Computed values

With r2SCAN, we obtain for tetragonal Nb2Ta5Ti (space group I4/mmm) a unit cell volume (Z = 2) of 286.4 Å³.
Calculations on rhombohedral BaMgO6Ti2 (space group R3m) with r2SCAN yield a cell volume V (hexagonal axes) of 375.9 Å³ and a number of formula units Z of 3.
With r2SCAN, we obtain for monoclinic Ba2NbO6Tl (space group C2/m) a unit cell volume (20 atoms) of 299.2 Å³.
Calculations on TaMoRuPt (space group Pmmm) with SevenNet-0 (machine-learned potential) yield a unit cell volume (Z = 1) of 63.15 Å³ and a volume per atom of 15.79 Å³.
Calculations on monoclinic Cd2SeTe3Zn2 (space group C2) with r²SCAN+rVV10 yield a cell volume of 473.3 Å³ and a number of atoms in the cell of 16.
Calculations on CaLa2O2 (space group I4/mmm) with LDA yield a unit cell volume of 291.4 Å³, a number of atoms in the cell of 10 and a volume per atom of 29.14 Å³.
Calculations on beta-Li3O4Ta with HSE06 yield a unit cell volume of 596.5 Å³ and a number of atoms in the cell of 64.
With LDA, we obtain for HfScAl (space group P63/mmc) a volume of the unit cell (Z = 2) of 115.4 Å³ and a volume per atom of 19.24 Å³.
With HSE06, we obtain for triclinic Li4S5SeSi2 (space group P1) a volume of the conventional unit cell of 240.9 Å³ and a number of formula units Z of 1.
Calculations on HfZrW4 (space group F-43m) with MACE-MPA-0 (machine-learned potential) yield a unit cell volume of 447.9 Å³ and a number of formula units Z of 4.
Calculations on tetragonal Ag2InLu (space group I4/mmm) with HSE06 yield a volume of the unit cell (Z = 2) of 164.8 Å³.
With HSE06, we obtain for tetragonal NTiV3 (space group P4/mmm) a cell volume of 61.73 Å³ and a number of atoms in the cell of 5.
With PW91, we obtain for trigonal S2SeZn3 (space group P3m1) a cell volume of 126.8 Å³ and a number of formula units Z of 1.
With r²SCAN+SOC, we obtain for tetragonal Cu5Pt (space group P4/mmm) a unit cell volume (6 atoms) of 72.86 Å³.
With r²SCAN+rVV10, we obtain for CaC2-type LuC2 (space group I4/mmm) a cell volume of 75.36 Å³ and a number of atoms in the cell of 6.
With HSE06, we obtain for Ba2In (space group P-62m) a conventional cell volume (9 atoms) of 422.1 Å³.